First-principles data

compound; space group; functional; calculated bandgap [eV]
PdY₂As₂; P6₃mc; hybrid DFT (HSE06); 0.0